Simulation summary

## BaSn2Te3 (space group Pmc21)
r2SCAN meta-GGA results
volume of the unit cell: 435.6 Å³
number of formula units Z: 2
volume per atom: 36.30 Å³

## ScAlO3 (space group I4/mcm)
SCAN results
volume of the unit cell (Z = 4): 186.2 Å³
volume per atom: 9.311 Å³

## LiGaS2 (space group I-42d)
r2SCAN meta-GGA results
volume of the unit cell (16 atoms): 319.5 Å³

## PtAgCuIn (space group Pmmm)
SevenNet-0 (machine-learned potential) results
volume of the unit cell (Z = 1): 66.13 Å³